DFT results

Task: estimate the PBEsol+DMFT result for the (010) surface of orthorhombic CoSe2 (space group Pnnm) (8.6 Å film).
Answer: electronic heat capacity coefficient γ 12.525 mJ/(mol K²)